Simulation summary

crystal  space group  case  method  band gap from the valence band maximum to the conduction band edge near k = (0.38, 0.36, 1) [eV]
Ba0.1Sr0.9MoO4  I41/a  random alloy  HSE06  5.50